Compound; Symmetry; Functional; Remark; Result
La6Sb3P2Te; C2/m; r2SCAN+rVV10; -; "unit-cell volume 770.2 Å³; number of atoms in the cell 24"
Mn4As3P; Pmm2; DFT (r2SCAN); -; unit cell volume (8 atoms) 133.8 Å³
Nb3SeO8; C2/m; HSE06+D3(BJ); -; unit cell volume (Z = 2) 302.1 Å³
FePdS2; P-6m2; DFT (r2SCAN); doubtful; "unit cell volume 63.92 Å³; number of atoms in the cell 4"
LiGe2N3; Cmc21; hybrid DFT (HSE06); -; "volume of the conventional unit cell 264.5 Å³; number of atoms in the cell 24"
HgPdAu6; I4/mmm; DFT (r2SCAN); -; "conventional cell volume 280.7 Å³; number of atoms in the cell 16"
K2Sb2Te3S; P1; r2SCAN+rVV10; -; "unit cell volume 283.6 Å³; number of formula units Z 1; volume per atom 35.45 Å³"
Rb2PoI6; I4/m; DFT (r2SCAN); -; "unit cell volume (Z = 2) 830.0 Å³; volume per atom 46.11 Å³"
RbAg2AuSe2; C2/m; hybrid DFT (HSE06); -; "conventional cell volume 396.3 Å³; number of formula units Z 2"
HfSnO4; P-3m1; DFT (PBEsol); -; "volume of the conventional unit cell 352.3 Å³; number of atoms in the cell 12; volume per atom 29.36 Å³"
MgMn3SeTe3; C2; AM05; -; volume of the conventional unit cell (Z = 2) 464.8 Å³
gamma-titanium aluminide; -; EAM (force field); -; "unit cell volume 34.78 Å³; number of formula units Z 1"
rhombohedral bismuth telluride; -; MS2; -; "volume of the conventional unit cell (hexagonal axes) 524.4 Å³; number of formula units Z 3"
ZrTaC2; P4/mmm; DFT (PBEsol); -; "volume of the unit cell (4 atoms) 46.90 Å³; volume per atom 11.72 Å³"
KInI2; R3m; SevenNet-l3i5 (machine-learned potential); -; "unit cell volume (hexagonal axes, Z = 3) 548.2 Å³; volume per atom 45.69 Å³"
SnLa2TiO6; R-3; MACE-MPA-0 (machine-learned potential); -; cell volume V (hexagonal axes, Z = 3) 442.7 Å³